Calculated properties

orthorhombic ordered Ga0.5Al0.5N [Pmc21], n-type conduction by HSE06+SOC => Seebeck coefficient at 600 K (doping 1e+18 per cm³) -412 μV/K, Seebeck coefficient at 600 K (doping 1e+19 per cm³) -221 μV/K, Seebeck coefficient at 600 K (doping 1e+20 per cm³) -74 μV/K
hexagonal KBrI2 [P63/mmc] by r²SCAN => mean electron mass 0.68 m_e
tetragonal GaPtSi [P4/nmm] by SevenNet-l3i5 (machine-learned potential) => volume 17.1 Å³/atom
orthorhombic CoFeHf [Imma] by r²SCAN => field gradient Vzz (Co) -3.51 ×10²¹ V/m², field gradient's asymmetry (Co) 0.14, quadrupole coupling size (Co) 35.7 MHz, highest NQR line (Co) 7.63 MHz